compound & symmetry & system & lab value & method & remark & result \\
\hline
NdNiAl2 & Cmcm & -2% uniaxial strain along [001] & - & PBEsol & - & magnetic moment per atom 0.89 Bohr magnetons per atom \\
TaSc$_{3}$O$_{7}$ & C222$_{1}$, #20 & n-type carriers & - & r2SCAN + SOC & - & thermopower at 900 K for a doping level of 1e+18 cm⁻³ -786 μV/K; thermopower at 900 K for a doping level of 1e+19 cm⁻³ -588 μV/K; thermopower at 900 K for a doping level of 1e+20 cm⁻³ -390 μV/K; thermopower at 900 K for a doping level of 1e+21 cm⁻³ -198 μV/K \\
Mn2GeO4 & Pbam & - & density = 5.68 g/cm³ (δ, Sr2PbO4 type, X-ray density) & r2SCAN+U & - & energy above hull (E$_{hull}$) 17 meV per atom; crystallographic density D$_{x}$ 5.66 g/cc \\
Pb$_{2}$SrRb$_{3}$F$_{9}$ & P$\bar{3}$m1, #164 & - & - & r2SCAN & - & energy above hull (E$_{hull}$) 73 meV per atom; cohesive energy E$_{c}$ 4.14 eV atom⁻¹; crystallographic density D$_{x}$ 4.70 g/cc; formation energy with SOC -2.916 eV atom⁻¹ \\
Ru$_{2}$O$_{3}$F$_{3}$ & R$\bar{3}$, #148 & - & - & r2SCAN & - & electron DOS effective mass 1.2 mₑ; effective density of states for electrons at T = 300 K 3.2e+19 cm⁻³; E(next same-spin CB) − E(lowest CB) 0.08 eV; m$_{h}$ 3.7 mₑ; hole density-of-states effective mass 4.2 mₑ; hole effective density of states (Nv) at 300 K 2.2e+20 cm⁻³ \\
BaCa2PdO5 & Immm & electrons & - & r2SCAN + SOC & The undoped crystal's own electrons and holes change the coefficient by 10 μV/K or more up to 10²⁰ per cm³ at 300 K, up to 10²⁰ at 600 K and up to 10²⁰ at 900 K, and the second set's often at heavier doping and lower temperature too. Those values hang on the overlap, and on giving electrons and holes the same relaxation time. r2SCAN can close a real gap. HSE06 gives these bands a gap of 1.29 eV & thermopower at 600 K for a doping level of 1e+18 cm⁻³ -136 μV/K; thermopower at 600 K for a doping level of 1e+19 cm⁻³ -138 μV/K; thermopower at 600 K for a doping level of 1e+20 cm⁻³ -148 μV/K; thermopower at 600 K for a doping level of 1e+21 cm⁻³ -73 μV/K \\
Hf$_{2}$ScKO$_{6}$ & Imm2, #44 & - & - & PBEsol & - & ΔH$_{f}$ -3.22 eV atom⁻¹ \\
VB$_{3}$ & R$\bar{3}$m, #166 & +1.6% [1$\bar{1}$00] uniaxial strain, lateral dimensions fixed & - & r2SCAN & - & electronic density of states near the Fermi level (within about 0.2 eV) 0.159 states/eV per atom; ΔE vs. the undeformed cell 3.399 meV per atom; uniaxial stress (+ tensile, − compressive) 8.894 GPa \\